Calculated properties

Compound & Space group & System & Method & Result \\
\hline
LiMg$_4$Ni$_2$Sb$_3$ & P3m1, trigonal & without spin polarization & r²SCAN & volume 20 Å³/atom \\
NaNbS2 & R3m & - & r2SCAN+rVV10 & density 4.24 g/cm³; energy above competing phases -77 meV/atom; cohesive energy 4.96 eV/atom \\